Computed values

We ran DFT-r2SCAN on Y2Pd4InGa3 (P-4m2) and found that its reflectivity (450 nm) is 39 %, its reflectivity (550 nm) is 54 %, its reflectivity (633 nm) is 65 % and its reflectivity (650 nm) is 67 %.
When tetragonal Sc2MgCoC (P4/mmm) is calculated with DFT-r2SCAN, the reflectivity (450 nm) is 51 %, the reflectivity (550 nm) is 46 %, the reflectivity (633 nm) is 47 % and the reflectivity (650 nm) is 47 %.